First-principles data

trigonal Cu2ZrP2 (P-3m1, #164)
functional: LDA
volume of the unit cell (Z = 1): 73.11 Å³
volume per atom: 14.62 Å³